compound; space group; functional; result
MoTi3C3N; R3m; GFN1-xTB (tight binding); cell volume V (hexagonal axes, 24 atoms) 237.4 Å³
Ca3Pd8Cu; R3m; DFT (r2SCAN); "cell volume V (hexagonal axes) 650.9 Å³; number of formula units Z 3; volume per atom 18.08 Å³"
InBa3O4F; I4/mcm; vdW-DF3-opt2; "cell volume V 645.7 Å³; number of formula units Z 4"
In2CdSc; P4/mmm; r2SCAN+rVV10; "cell volume V 86.32 Å³; number of formula units Z 1"
ZnHg3Se3Te; Pmm2; MACE-MPA-0 (machine-learned potential); "cell volume V 245.3 Å³; number of formula units Z 1"
MoPt2GeSi2; Pmc21; DFT (r2SCAN); cell volume V (Z = 2) 181.8 Å³
Pb9Mg3Ba; C2/m; DFT (r2SCAN); "cell volume V (26 atoms) 786.5 Å³; volume per atom 30.25 Å³"
In3AuZr4; P4/mmm; vdW-DF2; "cell volume V 185.6 Å³; number of atoms in the cell 8"
Zr10Zn3Bi3; P-62m; DFT (r2SCAN); "cell volume V 351.7 Å³; number of atoms in the cell 16"
Tl2Na; P6/mmm; DFT (r2SCAN); "cell volume V 85.02 Å³; number of formula units Z 1; volume per atom 28.34 Å³"
SnTaS4; P-6m2; rev-vdW-DF2; cell volume V (Z = 1) 125.1 Å³
TiMn4S8; R-3m; DFT (r2SCAN); cell volume V (hexagonal axes, 39 atoms) 726.2 Å³
BaLaSmCuO5; Cmmm; r2SCAN+rVV10; "cell volume V 522.4 Å³; number of atoms in the cell 36; volume per atom 14.51 Å³"
Rb2Cu2CrS4; P42/mcm; DFT (r2SCAN); cell volume V (Z = 2) 410.2 Å³
TaPd; P4/nmm; LAK; "cell volume V 68.95 Å³; number of atoms in the cell 4; volume per atom 17.24 Å³"
Sn2FeMn5; Amm2; MACE-MPA-0 (machine-learned potential); "cell volume V 226.9 Å³; number of atoms in the cell 16; volume per atom 14.18 Å³"